DFT results

compound & space group & method & remark & result \\
\hline
ZnCuZrHf & F$\bar{4}$3m & r2SCAN & - & unit cell volume (Z = 4) 281.6 Å³; volume per atom 17.60 Å³ \\
Li2HgBr4 & Fmm2 & r2SCAN+SOC & - & unit cell volume 817.9 Å³; number of atoms in the cell 28 \\
cubic perovskite MoSrO$_3$ & - & r2SCAN & - & unit cell volume (5 atoms) 63.35 Å³; volume per atom 12.67 Å³ \\
BiO$_2$ & I4$_1$/amd & optB88-vdW & - & unit cell volume (12 atoms) 225.1 Å³ \\
Bi4SiSe7 & P-3m1 & vdW-DF-cx & - & unit cell volume (Z = 1) 322.8 Å³ \\
MgZnO2 & P4/mmm & PBEsol & - & unit cell volume 42.68 Å³; number of formula units Z 1; volume per atom 10.67 Å³ \\
ordered PtGe$_{0.5}$Si$_{0.5}$ & P4/mmm & MACE-MPA-0 (machine-learned potential) & - & unit cell volume 63.00 Å³; number of atoms in the cell 4 \\
Ru$_2$Nb$_3$Ta & Cmmm & r2SCAN & - & unit cell volume 197.0 Å³; number of formula units Z 2; volume per atom 16.42 Å³ \\
Cu2In2SeS3 & C2 & r2SCAN & - & unit cell volume 352.0 Å³; number of formula units Z 2 \\
beta-quartz GeO$_2$ & P6$_2$22 & PBEsol & - & unit cell volume 148.1 Å³; number of formula units Z 3; volume per atom 16.46 Å³ \\
RbAuS2 & P4/mbm & r2SCAN & - & unit cell volume (Z = 2) 214.4 Å³ \\
GaAl$_5$AuLa & P4mm & PET-OMAD-S (machine-learned potential) & - & unit cell volume (Z = 1) 154.5 Å³; volume per atom 19.32 Å³ \\
zinc-blende MoN & - & r2SCAN & - & unit cell volume (8 atoms) 99.50 Å³ \\
LaSbO$_4$ & Cmc2$_1$ & PBE & - & unit cell volume (24 atoms) 337.4 Å³ \\
Si$_7$Ge$_9$ & P3m1 & PBEsol & - & unit cell volume 342.9 Å³; number of formula units Z 1; volume per atom 21.43 Å³ \\
Co$_2$Si & Fm$\bar{3}$m & HSE06 & doubtful & unit cell volume (Z = 4) 141.4 Å³ \\
YPt2Si2 & P4/nmm & PET-OMat-S (machine-learned potential) & - & unit cell volume 173.7 Å³; number of formula units Z 2; volume per atom 17.37 Å³ \\
β-HfNBr & - & r2SCAN+rVV10 & - & unit cell volume (hexagonal axes, Z = 6) 327.9 Å³; volume per atom 18.22 Å³ \\
ZrCu & Cm & SevenNet-l3i5 (machine-learned potential) & - & unit cell volume 282.1 Å³; number of formula units Z 8 \\
SnPt$_2$Sb & Pmma & r2SCAN & - & unit cell volume (Z = 2) 164.4 Å³ \\
ReP$_3$ & Pnma & r2SCAN & - & unit cell volume 248.0 Å³; number of atoms in the cell 16 \\
Cu$_2$SrGe & R$\bar{3}$m & PBEsol & - & unit cell volume (hexagonal axes, Z = 3) 238.3 Å³ \\
WIn$_4$O$_5$ & P2$_1$/c & r2SCAN & - & unit cell volume (Z = 8) 1372 Å³ \\
RuNi$_2$Ge & Fm$\bar{3}$m & PET-OMat-S (machine-learned potential) & - & unit cell volume 199.3 Å³; number of atoms in the cell 16 \\
AlSb & P4$_2$/mnm & PBEsol & - & unit cell volume 247.0 Å³; number of formula units Z 4; volume per atom 30.88 Å³ \\
Hg$_3$SSe$_2$ & Imm2 & r2SCAN & - & unit cell volume 340.0 Å³; number of atoms in the cell 12 \\
Mo$_5$Ti$_4$ & Fmmm & PET-OMat-S (machine-learned potential) & - & unit cell volume 578.0 Å³; number of formula units Z 4 \\
In$_2$Na$_2$SeTe$_3$ & C2 & PET-OMat-S (machine-learned potential) & - & unit cell volume 601.2 Å³; number of formula units Z 2 \\
CuBa$_3$Te$_2$O$_9$ & P$\bar{3}$m1 & r2SCAN & - & unit cell volume 214.3 Å³; number of atoms in the cell 15 \\
Mo$_2$W$_2$TiTa & I4/mmm & LDA & - & unit cell volume (Z = 4) 369.0 Å³; volume per atom 15.37 Å³ \\
RuN$_2$O$_2$F$_4$ & C2/m & optB86b-vdW & - & unit cell volume (Z = 2) 236.9 Å³ \\
SnRbP & P6$_3$mc & r2SCAN+rVV10 & - & unit cell volume (Z = 2) 185.5 Å³; volume per atom 30.91 Å³ \\